First-principles data

- rhenium sulfide selenide in P-1, temperature: 300: Boltzmann equation in the hybrid HSE06+D3 mean phonon thermal conductivity at 300 K from Boltzmann transport with the HSE06 hybrid functional 32.12 W/m-K, phonon ⟨Γ/ω⟩ at 300 K (HSE06, BTE) 0.30 %, off-diagonal fraction κOD/κL at 300 K from phonon Boltzmann transport at the HSE06 level 0.00 %
- ditellurium pentoxide in P2_12_12, temperature: 300: Boltzmann equation in the hybrid HSE06 mean phonon thermal conductivity at 300 K from Boltzmann transport with the HSE06 hybrid functional 5.33 W/m-K, HSE06 lattice thermal conductivity along the least conductive direction at 300 K 2.31 W/m-K, HSE06 anisotropy ratio (max/min) of the lattice thermal conductivity at 300 K 3.6, HSE06 average phonon linewidth-to-frequency ratio at 300 K 1.5 %, off-diagonal fraction κOD/κL at 300 K from phonon Boltzmann transport at the HSE06 level 4.85 %
- pyrite-type SiN2, temperature: 300: Boltzmann equation in the hybrid HSE06 mean phonon thermal conductivity at 300 K from Boltzmann transport with the HSE06 hybrid functional 239.00 W/m-K, lattice thermal conductivity along the least conductive direction at 300 K (BTE, HSE06) 239.00 W/m-K, lattice thermal conductivity anisotropy ratio κ_max/κ_min at 300 K (BTE, HSE06) 1.00, phonon ⟨Γ/ω⟩ at 300 K (HSE06, BTE) 0.13 %, off-diagonal fraction κOD/κL at 300 K from phonon Boltzmann transport at the HSE06 level 0.40 %